Simulation summary

FeSi-type PtAl | PET-OMAD-S (machine-learned potential) | unit cell volume 115.2 Å³ | number of atoms in the cell 8 | volume per atom 14.41 Å³
ordered LiSe₀.₇₅S₀.₂₅ [Pmn2₁] | DFT (r2SCAN) | unit cell volume 353.8 Å³ | number of atoms in the cell 16
Ag2CuSn [P4/mmm] | DFT (r2SCAN) | cell volume (4 atoms) 69.21 Å³
KCN [Pmmn] | revPBE+D3 | volume of the conventional unit cell (6 atoms) 140.0 Å³
NaCl-type tin telluride | PET-MAD-S 1.6 (machine-learned potential) | unit cell volume (8 atoms) 260.5 Å³
CdMgZn₃STe₄ [Cm] | DFT-PBEsol | unit cell volume 562.1 Å³ | number of formula units Z 2
Ca₂RuNiGe₂ [P4̄m2] | DFT-PBEsol | volume of the unit cell 115.0 Å³ | number of formula units Z 1
TiRu2IrAl2 [Cmmm] | hybrid DFT (HSE06) | unit-cell volume 162.7 Å³ | number of atoms in the cell 12
Rb₂PdH₆ [Fm3̄m] | DFT (LDA) | unit-cell volume 564.7 Å³ | number of formula units Z 4 | volume per atom 15.69 Å³
Cu3Au-type Ni₃Sn | OFR2 | unit-cell volume 49.75 Å³ | number of atoms in the cell 4 | volume per atom 12.44 Å³
AgCuSb2 [P-3m1] | DFT-PBEsol | volume of the conventional unit cell (Z = 1) 83.74 Å³
ZrIr₃B₄ [P6₃/m] | DFT (r2SCAN) | unit cell volume 175.7 Å³ | number of atoms in the cell 16
Ag₈Sn₃RuTe₄S₈ [Fmm2] | r2SCAN+rVV10 | cell volume (96 atoms) 2485 Å³ | volume per atom 25.89 Å³
zinc-blende InP [F-43m] | DFT (r2SCAN) | cell volume V 205.9 Å³ | number of formula units Z 4 | volume per atom 25.74 Å³
BaSrZrSnO6 [F-43m] | r2SCAN+rVV10 | unit-cell volume 560.8 Å³ | number of atoms in the cell 40 | volume per atom 14.02 Å³
monoclinic FeC₂O₄·2H₂O | DFT (r2SCAN) | volume of the conventional unit cell (Z = 4) 504.4 Å³